| Crystal | Space group | Case | Method | Remark | Defect formation energy [eV] |
|---|---|---|---|---|---|
| Mo2SbS2 | #11 | neutral antimony vacancy, Sb-rich conditions | r2SCAN | - | 1.76 |
| perovskite NaOsO3 | - | neutral oxygen vacancy, Wyckoff position 4c at (0.49, 0.25, 0.58), O-rich limit | r2SCAN | - | 3.88 |
| orthorhombic MnCoSi | - | neutral cobalt vacancy, Co-rich conditions | r2SCAN | - | 1.81 |
| PtAuGa2 | #164 | neutral hydrogen interstitial, vs. pure elements, 36 atoms/cell | HSE06 | doubtful: it includes the strain energy of another functional's geometry | 0.82 |
| ordered Ge0.25Si0.75 | #115 | neutral germanium vacancy (site 1 of 2), Si-rich environment, 48 atoms per supercell | PBEsol | doubtful: a label or description may not fit the structure that was computed | 2.76 |
| ordered InP0.625Sb0.375 | #8 | neutral lithium interstitial, vs. pure elements, 32 atoms/cell | PBEsol | doubtful | -0.37 |
| CuNbO3 | #12 | neutral oxygen vacancy, 4i, frac. coords. 0.32 0 0.98, μ_O at the O-rich limit | r2SCAN | - | 4.86 |
| Sc3C2Sb | #194 | neutral antisite scandium on the antimony sublattice, vs. pure elements, 36 atoms/cell | PET-OMat-S (machine-learned potential) | - | 1.05 |